Simulation summary

At the r2SCAN+U + SOC level, hole transport in monoclinic Ca2W3O8 (space group #8) shows a Seebeck coefficient at 600 K (doping 1e+18 per cm³) of 761 μV/K, a Seebeck coefficient at 600 K (doping 1e+19 per cm³) of 562 μV/K, a Seebeck coefficient at 600 K (doping 1e+20 per cm³) of 364 μV/K and a Seebeck coefficient at 600 K (doping 1e+21 per cm³) of 164 μV/K. At the HSE06 + SOC level, free carriers (electrons) in rhombohedral CsCa(NO2)3 (space group #146) (remark: The electrons are so heavy that they may hop rather than move in bands, which the calculation assumes) shows a Seebeck coefficient at 600 K (doping 1e+18 per cm³) of -816 μV/K, a Seebeck coefficient at 600 K (doping 1e+19 per cm³) of -618 μV/K, a Seebeck coefficient at 600 K (doping 1e+20 per cm³) of -420 μV/K and a Seebeck coefficient at 600 K (doping 1e+21 per cm³) of -223 μV/K. At the HSE06 + SOC level, hole transport in monoclinic ZrTi2O6 (space group #8) shows a Seebeck coefficient at 600 K (doping 1e+18 per cm³) of 837 μV/K, a Seebeck coefficient at 600 K (doping 1e+19 per cm³) of 638 μV/K, a Seebeck coefficient at 600 K (doping 1e+20 per cm³) of 441 μV/K and a Seebeck coefficient at 600 K (doping 1e+21 per cm³) of 245 μV/K. According to r2SCAN + SOC, hole transport in hexagonal barium zinc orthosilicate (space group #173) (remark: The holes are so heavy that they may hop rather than move in bands, which the calculation assumes) has a Seebeck coefficient at 600 K (doping 1e+18 per cm³) of 836 μV/K, a Seebeck coefficient at 600 K (doping 1e+19 per cm³) of 638 μV/K, a Seebeck coefficient at 600 K (doping 1e+20 per cm³) of 440 μV/K and a Seebeck coefficient at 600 K (doping 1e+21 per cm³) of 246 μV/K. At the r2SCAN + SOC level, holes in Ba6BiP3 (space group P21/m) (remark: The undoped crystal's own electrons and holes change the coefficient by 10 μV/K or more up to 10¹⁸ per cm³ at 600 K and up to 10¹⁹ at 900 K, and the second set's often at heavier doping and lower temperature too. Those values hang on the gap, and on giving electrons and holes the same relaxation time. r2SCAN usually makes a gap too narrow. HSE06 gives these bands a gap of 0.78 eV) shows a Seebeck coefficient at 600 K (doping 1e+18 per cm³) of 470 μV/K, a Seebeck coefficient at 600 K (doping 1e+19 per cm³) of 374 μV/K, a Seebeck coefficient at 600 K (doping 1e+20 per cm³) of 184 μV/K and a Seebeck coefficient at 600 K (doping 1e+21 per cm³) of 15 μV/K. At the r2SCAN + SOC level, electrons in ZnS2O7 (space group P-1) shows a Seebeck coefficient at 600 K (doping 1e+18 per cm³) of -508 μV/K, a Seebeck coefficient at 600 K (doping 1e+19 per cm³) of -312 μV/K and a Seebeck coefficient at 600 K (doping 1e+20 per cm³) of -135 μV/K. At the r2SCAN + SOC level, holes in LaVO4 (space group P21/c) shows a Seebeck coefficient at 600 K (doping 1e+18 per cm³) of 763 μV/K, a Seebeck coefficient at 600 K (doping 1e+19 per cm³) of 564 μV/K, a Seebeck coefficient at 600 K (doping 1e+20 per cm³) of 367 μV/K and a Seebeck coefficient at 600 K (doping 1e+21 per cm³) of 176 μV/K. At the HSE06 + SOC level, holes in Ca3ZnON2 (space group P4/mmm) shows a Seebeck coefficient at 600 K (doping 1e+18 per cm³) of 651 μV/K, a Seebeck coefficient at 600 K (doping 1e+19 per cm³) of 453 μV/K, a Seebeck coefficient at 600 K (doping 1e+20 per cm³) of 259 μV/K and a Seebeck coefficient at 600 K (doping 1e+21 per cm³) of 85 μV/K. At the r2SCAN + SOC level, hole transport in orthorhombic BaCdS2 (space group #62) shows a Seebeck coefficient at 600 K (doping 1e+18 per cm³) of 689 μV/K, a Seebeck coefficient at 600 K (doping 1e+19 per cm³) of 491 μV/K, a Seebeck coefficient at 600 K (doping 1e+20 per cm³) of 295 μV/K and a Seebeck coefficient at 600 K (doping 1e+21 per cm³) of 108 μV/K. According to r2SCAN + SOC, free carriers (electrons) in cubic perovskite neodymium aluminate has a Seebeck coefficient at 600 K (doping 1e+18 per cm³) of -532 μV/K, a Seebeck coefficient at 600 K (doping 1e+19 per cm³) of -336 μV/K, a Seebeck coefficient at 600 K (doping 1e+20 per cm³) of -154 μV/K and a Seebeck coefficient at 600 K (doping 1e+21 per cm³) of -44 μV/K. At the HSE06 + SOC level, electrons in SrB2C2 (space group I4/mcm) shows a Seebeck coefficient at 600 K (doping 1e+18 per cm³) of -590 μV/K, a Seebeck coefficient at 600 K (doping 1e+19 per cm³) of -394 μV/K, a Seebeck coefficient at 600 K (doping 1e+20 per cm³) of -203 μV/K and a Seebeck coefficient at 600 K (doping 1e+21 per cm³) of -69 μV/K. According to HSE06 + SOC, free carriers (electrons) in monoclinic KNaTiO3 (space group #15) (remark: The electrons are so heavy that they may hop rather than move in bands, which the calculation assumes) has a Seebeck coefficient at 600 K (doping 1e+18 per cm³) of -788 μV/K, a Seebeck coefficient at 600 K (doping 1e+19 per cm³) of -590 μV/K, a Seebeck coefficient at 600 K (doping 1e+20 per cm³) of -392 μV/K and a Seebeck coefficient at 600 K (doping 1e+21 per cm³) of -199 μV/K.